Calculated properties

Task: estimate the DFT (PBE) result for Ta₂Si (ditantalum silicide) (I4/mcm, no. 140).
Answer: conventional cell volume 194.1 Å³ and number of formula units Z 4

Q: What does SevenNet-l3i5 (machine-learned potential) give for Y₆TeO₁₂ (R3̄, no. 148)?
A: The conventional cell volume (hexagonal axes) is 797.2 Å³ and the number of atoms in the cell is 57.

Q: What does rigid-ion Morse (force field) give for rutile-type zirconium dioxide (P4₂/mnm, no. 136)?
A: The conventional cell volume (Z = 2) is 76.76 Å³.

Task: estimate the DFT (PBE) result for TaHfC₂ (P4/mmm, no. 123).
Answer: conventional cell volume 47.26 Å³, number of atoms in the cell 4 and volume per atom 11.82 Å³

Q: What does vdW-DF-C09 give for CuPt3 (Pmmm)?
A: The conventional cell volume is 57.35 Å³ and the number of atoms in the cell is 4.

Task: estimate the HSE06 hybrid DFT result for Zn₂Cd₃STe₄ (Cm, no. 8).
Answer: conventional cell volume 610.9 Å³ and number of atoms in the cell 20

Q: What does PET-MAD-S 1.6 (machine-learned potential) give for AuNa3 (I4/mmm)?
A: The conventional cell volume (8 atoms) is 190.9 Å³.

Task: estimate the r2SCAN meta-GGA result for Cs5AuO2S (P4/mmm).
Answer: conventional cell volume 333.0 Å³ and number of formula units Z 1

Q: What does r2SCAN+rVV10 give for HgCaCl₄ (P4/nbm, no. 125)?
A: The conventional cell volume (12 atoms) is 298.4 Å³.

Task: estimate the r2SCAN meta-GGA result for Ga₂InLa₂ (P4/mbm, no. 127).
Answer: conventional cell volume 264.8 Å³ and number of atoms in the cell 10

Q: What does DFT (PBE) give for PbB2O3F2 (P31m)?
A: The conventional cell volume (Z = 1) is 89.04 Å³.

Q: What does DFT (PBEsol) give for β-diantimony tetroxide?
A: The conventional cell volume is 306.9 Å³ and the number of atoms in the cell is 24.

Task: estimate the DFT (PBEsol) result for Li2CuAsS4 (I-42m).
Answer: conventional cell volume (Z = 2) 301.6 Å³

Task: estimate the PET-OMat-S (machine-learned potential) result for ZnNi₉Sb₂ (P4/mmm, no. 123).
Answer: conventional cell volume (12 atoms) 148.3 Å³ and volume per atom 12.36 Å³

Task: estimate the r2SCAN meta-GGA result for In₃Au₄Sb (Pmm2, no. 25).
Answer: conventional cell volume (8 atoms) 172.4 Å³

Q: What does rVV10 give for CrBr₂ (chromium dibromide) (C2/m, no. 12) (remark: not the ground state)?
A: The conventional cell volume (6 atoms) is 162.7 Å³.

Task: estimate the r2SCAN+rVV10 result for ZnPtCa (Imma, no. 74).
Answer: conventional cell volume (Z = 4) 219.0 Å³

Q: What does DFT (PBE) give for AlGa₂PAs₂ (P3m1, no. 156)?
A: The conventional cell volume (Z = 1) is 136.3 Å³.

Q: What does DFT (PBEsol) give for CoMn (Pm3̄m, no. 221)?
A: The conventional cell volume is 22.15 Å³, the number of formula units Z is 1 and the volume per atom is 11.07 Å³.

Q: What does SG4 give for Cd₃SbI₃ (Pm, no. 6)?
A: The conventional cell volume (7 atoms) is 285.6 Å³.

Q: What does DFT (PBEsol) give for Cu₂Rb₂SSe (Amm2, no. 38)?
A: The conventional cell volume is 368.4 Å³ and the number of formula units Z is 2.

Q: What does r2SCAN meta-GGA give for BeRuCoNb (F4̄3m, no. 216)?
A: The conventional cell volume (Z = 4) is 202.1 Å³ and the volume per atom is 12.63 Å³.

Task: estimate the r2SCAN+U result for LiMnNp2O8 (Cmmm).
Answer: conventional cell volume (Z = 2) 290.4 Å³

Task: estimate the r2SCAN+rVV10 result for AuK₂P (Cmcm, no. 63).
Answer: conventional cell volume 435.8 Å³, number of atoms in the cell 16 and volume per atom 27.24 Å³

Q: What does HSE06 hybrid DFT give for Li2O (Fm-3m)?
A: The conventional cell volume is 95.28 Å³ and the number of formula units Z is 4.

Q: What does DFT (PBEsol) give for CoRhScSi₂ (F222, no. 22) (remark: doubtful: it relaxed to a cell whose proportions differ from the given one's by over 8%)?
A: The conventional cell volume (60 atoms) is 855.1 Å³.

Task: estimate the PET-MAD-S 1.6 (machine-learned potential) result for InAg₆Mg₅ (Immm, no. 71).
Answer: conventional cell volume 437.8 Å³ and number of formula units Z 2

Task: estimate the r2SCAN meta-GGA result for IrScO₄ (P2/c, no. 13).
Answer: conventional cell volume 136.1 Å³ and number of atoms in the cell 12

Task: estimate the HSE06 hybrid DFT result for Na₃Ba₃As₂Bi (P6̄2m, no. 189).
Answer: conventional cell volume (9 atoms) 290.1 Å³

Task: estimate the PET-OMat-S (machine-learned potential) result for CuNi₅ (P6̄m2, no. 187).
Answer: conventional cell volume (6 atoms) 65.68 Å³

Task: estimate the PET-OMat-S (machine-learned potential) result for GeSi7 (Cm).
Answer: conventional cell volume 332.3 Å³ and number of formula units Z 2

Task: estimate the r2SCAN+rVV10 result for Ce₆SbS₁₂ (R3̄, no. 148).
Answer: conventional cell volume (hexagonal axes) 1456 Å³, number of formula units Z 3 and volume per atom 25.55 Å³